Crystal & Symmetry & Functional & Result \\
\hline
SbAuF₆ & Fm-3m, #225 & SevenNet-l3i5 (machine-learned potential) & unit-cell volume 712.7 Å³; number of formula units Z 4 \\
Ru₅WN₃ & P3m1, #156 & DFT (PBEsol) & unit-cell volume 99.30 Å³; number of formula units Z 1 \\
HgTl₂I₄ & P2₁, #4 & r2SCAN+rVV10 & unit-cell volume (14 atoms) 560.1 Å³ \\
Mo₄Y₂O₁₅ & P2₁/c, #14 & r2SCAN0 & unit-cell volume (Z = 2) 659.8 Å³ \\
K₈HC₁₅O(OH)₇ & P-1, #2 & r2SCAN+rVV10 & unit-cell volume (Z = 2) 954.7 Å³ \\
Al₅Fe₂Si₅ & Cmcm, #63 & DFT (PBE) & unit-cell volume (Z = 4) 708.0 Å³; volume per atom 14.75 Å³ \\
CuAl & P-1, #2 & DFT (r2SCAN) & unit-cell volume 136.7 Å³; number of atoms in the cell 10 \\
SnZn₃ & R-3m, #166 & DFT (r2SCAN) & unit-cell volume (hexagonal axes, 12 atoms) 220.4 Å³ \\
CsCl-type LiAu & Pm-3m & DFT (r2SCAN) & unit-cell volume (Z = 1) 29.57 Å³ \\
Co₃Re₃W₂B₄ & Pm, #6 & DFT (r2SCAN) & unit-cell volume (Z = 1) 125.9 Å³ \\
GaInLa₂ & P4/mmm, #123 & DFT (r2SCAN) & unit-cell volume 115.5 Å³; number of formula units Z 1 \\
AgBF₄ & Pnma, #62 & DFT (r2SCAN) & unit-cell volume 282.2 Å³; number of formula units Z 4 \\
Fe4CoNiSn6 & Immm & DFT (PBEsol) & unit-cell volume 403.4 Å³; number of formula units Z 2 \\
Zn₃PtMg & P2₁/m, #11 & DFT (r2SCAN) & unit-cell volume (Z = 2) 157.6 Å³; volume per atom 15.76 Å³ \\
Cu₄PdTb & F-43m, #216 & DFT (PBE) & unit-cell volume (Z = 4) 357.1 Å³; volume per atom 14.88 Å³ \\
Ga₂IrPa & Cmcm, #63 & DFT (r2SCAN) & unit-cell volume 289.1 Å³; number of atoms in the cell 16 \\
Ga₇In₃ & C2/m, #12 & DFT (r2SCAN) & unit-cell volume (20 atoms) 423.6 Å³; volume per atom 21.18 Å³ \\
Na3TeH & Pm-3m & PBEsol+D3(BJ) & unit-cell volume 97.28 Å³; number of formula units Z 1 \\
GeSi₅ & C2/m, #12 & MACE-MPA-0 (machine-learned potential) & unit-cell volume (Z = 4) 501.2 Å³; volume per atom 20.88 Å³ \\
In₃AlAs₂Sb₂ & Fmm2, #42 & DFT-LDA & unit-cell volume 932.9 Å³; number of formula units Z 4 \\
ZrSiO₄ & P2₁/m, #11 & SevenNet-l3i5 (machine-learned potential) & unit-cell volume (Z = 2) 133.1 Å³ \\
Nb3CN2 & Amm2 & DFT (PBEsol) & unit-cell volume 137.9 Å³; number of atoms in the cell 12; volume per atom 11.49 Å³ \\
PdZn3 & Cmcm & DFT (r2SCAN) & unit-cell volume 223.7 Å³; number of formula units Z 4; volume per atom 13.98 Å³ \\
TiHf₂CN & R3m, #160 & PET-MAD-S 1.6 (machine-learned potential) & unit-cell volume (hexagonal axes, 15 atoms) 201.3 Å³ \\
scheelite-type TcKO₄ & - & DFT (PBEsol) & unit-cell volume (Z = 4) 402.6 Å³ \\
AgInPb5 & P4/mmm & PET-MAD-S 1.6 (machine-learned potential) & unit-cell volume 212.3 Å³; number of formula units Z 1 \\
CuZrB & Cmcm, #63 & DFT (r2SCAN) & unit-cell volume (Z = 4) 153.7 Å³; volume per atom 12.81 Å³ \\
TaTl₃SeS₃ & R3m, #160 & r2SCAN+rVV10 & unit-cell volume (hexagonal axes) 687.8 Å³; number of formula units Z 3 \\
NaRb₄I₅ & Immm, #71 & PET-OMat-S+D3(BJ) (machine-learned potential) & unit-cell volume (20 atoms) 910.7 Å³ \\
TaAu & P4/nmm & MS2 & unit-cell volume 68.57 Å³; number of formula units Z 2 \\
Tl2Cu2SiTe4 & Ibam & r2SCAN+rVV10 & unit-cell volume 985.0 Å³; number of formula units Z 4; volume per atom 27.36 Å³ \\
MgSrSeTe & R3m, #160 & AM05 & unit-cell volume (hexagonal axes, 12 atoms) 339.8 Å³; volume per atom 28.32 Å³ \\